DFT results

## LiTlHPO3 (C2)
r2SCAN+rVV10 results
energy per unit area required to peel a layer from the bulk: 17.5 meV/Å^2
energy per atom required to isolate a layer from the bulk: 33 meV per atom
single-layer ionization energy (IE): 5.92 eV